Simulation summary

| Formula | Symmetry | Theory | Result |
|---|---|---|---|
| Sr2SeBr2 | R-3m | HSE06+D3 | volume of the unit cell (hexagonal axes, 15 atoms) 520.7 Å³ |
| Ag20Ge10OS20 | P-1 | HSE06 | unit cell volume (51 atoms) 1147 Å³ |
| Ag2CdSiSTe3 | P1 | PET-OMAD-S (machine-learned potential) | unit cell volume 449.9 Å³; number of atoms in the cell 16 |
| Pt4Au5P | P-3m1 | r²SCAN | cell volume 162.9 Å³; number of atoms in the cell 10 |
| Nb4TaTi3Si4 | C2/m | r²SCAN+SOC | conventional cell volume (24 atoms) 382.9 Å³ |
| YO(OH) | P21/m | r²SCAN | cell volume V 88.32 Å³; number of formula units Z 2 |
| Bi2Sb2S2Te3Se | Cm | rev-vdW-DF2 | volume of the unit cell (20 atoms) 599.9 Å³ |
| Sm6Fe2Ga | Immm | r²SCAN | unit cell volume 961.6 Å³; number of atoms in the cell 36 |
| InGaN2 | Pmn21 | GFN1-xTB (tight binding) | unit cell volume 119.2 Å³; number of formula units Z 2; volume per atom 14.90 Å³ |
| CaAgAuIn | F-43m | HISS | cell volume V 344.7 Å³; number of formula units Z 4; volume per atom 21.54 Å³ |
| LiSbCr4O8 | Imm2 | GGA-PBEsol | unit cell volume (28 atoms) 303.2 Å³ |
| Ba2La2O5 | P4/mmm | SevenNet-0 (machine-learned potential) | cell volume (Z = 1) 188.5 Å³ |
| GePbCSn | Pmm2 | GGA-PBE | volume of the conventional unit cell (Z = 1) 98.34 Å³ |
| K2Se5 | C2/m | LDA | cell volume 372.5 Å³; number of atoms in the cell 14; volume per atom 26.60 Å³ |
| CaZn2SiGe | Cmcm | r²SCAN+SOC | cell volume V 370.1 Å³; number of atoms in the cell 20 |
| Ba3GeTeS4 | Pnma | HSEsol | volume of the conventional unit cell (36 atoms) 1044 Å³; volume per atom 29.00 Å³ |
| BaPbBO3Br | P3 | r²SCAN | conventional cell volume 162.1 Å³; number of atoms in the cell 7 |
| Hf3AlC2 MAX phase | - | GGA-PBEsol | unit-cell volume (12 atoms) 179.7 Å³ |
| SnSi2 | Fm-3m | r²SCAN | volume of the unit cell 276.1 Å³; number of formula units Z 4; volume per atom 23.01 Å³ |
| hexagonal magnesium diboride | - | r²SCANh | cell volume V (3 atoms) 28.53 Å³; volume per atom 9.510 Å³ |
| AlH3AsO3(OH)3 | R3 | r²SCAN+rVV10 | unit cell volume (hexagonal axes, Z = 3) 322.6 Å³; volume per atom 7.680 Å³ |
| magnesium orthovanadate | Cmce | PET-OMat-S (machine-learned potential) | unit cell volume 599.4 Å³; number of atoms in the cell 52 |
| SrFe2Ge2 | I4/mmm | GGA-PBE | volume of the unit cell 185.8 Å³; number of atoms in the cell 10; volume per atom 18.58 Å³ |
| wurtzite InP | P63mc | GGA-PBE | unit cell volume (4 atoms) 105.7 Å³ |